First-principles data

formula  space group  system  method  remark  result
Mn2Fe7  P-3m1, trigonal  -  r2SCAN  -  resistivity–mean free path product along the worst axis 10.8 ×10⁻¹⁶ Ω m²; transport spin polarisation 74 %
In8P4As3Sb  P3m1  -  HSE06  -  theoretical HOMO-LUMO energy gap ΔE_HL 0.054 eV
CaPd2Ag10  Fmmm, orthorhombic  neutral V_{Ca} defect, μ_Ca at the Ca-rich limit  r2SCAN  -  defect formation energy 3.12 eV
C12H8CdN4O2  P21/c  -  r2SCAN+rVV10  -  elastic tensor component C46 15.2 GPa
Pmmn Cu3Al(100) on I4/mcm AgAuF4(101)  -  -  r2SCAN+rVV10 with HSE06 band edges  this method failed a lab check: a barrier's change between two metals on one substrate  n-type Schottky barrier 1.34 eV; p-type Schottky barrier 0.963 eV
Nb14WAl  P4/mmm, tetragonal  -  r2SCAN  -  ε_2 at 3 eV excluding the intraband (Drude) term 18; ε_2 at 5 eV excluding the intraband (Drude) term 17
diamond-cubic Si  -  interstitial B (B_{i}) diffusion, singly negative  r2SCAN  -  migration barrier in all three dimensions 0.56 eV
CsMn2SbBr2  P-4m2  -  r2SCAN  -  magnetic moment 0.00 Bohr magnetons per atom